Calculated properties

Q: What does DFT-HSE06 give for LaVF$_{6}$ in Fm-3m?
A: The sizes of the largest moments within atomic spheres (V) is 1.55 μB.

Q: What does DFT-HSE06 give for K(O$_{2}$)$_{4}$ in P1?
A: The sizes of the largest moments within atomic spheres (O) is 0.55 μB.

Task: estimate the DFT-HSE06 result for LiBa2OsN4 in P21/m.
Answer: sizes of the largest moments within atomic spheres (Os) 0.27 μB

Q: What does DFT-HSE06 give for Mo$_{9}$O$_{25}$ in Pc?
A: The sizes of the largest moments within atomic spheres (Mo) is 0.90 μB.